Compound  Space group  Case  Method  Remark  Result
FeRu4Al3  P4/mmm  -  LDA, by the generalised Bloch theorem  -  gain of a spin spiral over the lowest collinear order, by the generalised Bloch theorem 0.0 meV per magnetic atom
KLi₂SbS₄  No. 121  -  r²SCAN  -  band centre from the valence band top (filled shells, S 3p) -1.40 eV
NdTaO4  C2/c  at 300 K  r²SCAN  -  frequency below which heat is carried in 100 nm grains (50%) 86 cm-1; frequency below which heat is carried in 100 nm grains (90%) 367 cm-1
Sc₂TeO₆  No. 136  interstitial Te  r2SCAN with HSE06 band edges  further charges may be stable  zero phonon line (hole capture at charge +3) 2.40 eV; relaxation energy (hole capture at charge +3) 1.41 eV; mean phonon energy (hole capture at charge +3) 52 meV; lower bound on the Huang Rhys factor (hole capture at charge +3) 27.1; classical barrier to nonradiative capture (hole capture at charge +3) 0.18 eV; emission peak if radiative (hole capture at charge +3) 1.00 eV
CaMg₆La  No. 187  -  AM05  doubtful: it includes the strain energy of another functional's geometry  formation energy -0.05 eV/atom
La₂CoS  No. 63  -  r2SCAN+rVV10  -  formation energy -1.18 eV/atom
BaYAgSe3  Cmcm  holes  HSE06 with spin–orbit coupling  -  highest power factor over relaxation time (300 K) 4.6 ×10¹⁰ W/(m K² s); highest power factor over relaxation time (600 K) 14 ×10¹⁰ W/(m K² s); highest power factor over relaxation time (900 K) 23 ×10¹⁰ W/(m K² s)
Y₂(CO₃)₃  No. 199  -  r2SCAN shifted to the HSE06 gap  -  refractive index at long wavelengths 1.63; electronic permittivity 2.64; refractive index at 589 nm 1.64; Abbe number 58; onset of direct absorption at 1 per μm 7.79 eV; computed onset above band gap 0.06 eV
FePt2Co  Pmmm  -  GGA-PBEsol  doubtful  magnetocrystalline anisotropy (positive for an easy axis) -0.482 meV/atom; magnetocrystalline anisotropy per volume (positive for an easy axis) -5.855 MJ/m³
wurtzite GaN  -  -  PBEsol, with the gap widened to HSE06's  -  electronic permittivity with the gap widened to HSE06's 5.2; static permittivity with the gap widened to HSE06's 9.8
NaRh₂(P₂O₇)₂  No. 2  -  r²SCAN  -  nearest neighbours (P–O) 1.51 Å; nearest neighbours (Rh–O) 1.97 Å; nearest neighbours (Na–O) 2.31 Å
zircon-type TbPO₄  -  F on the O site  HSE  4f levels left out  transition level above valence band (+1/-1) 4.77 eV; transition level below conduction band (+1/-1) 3.11 eV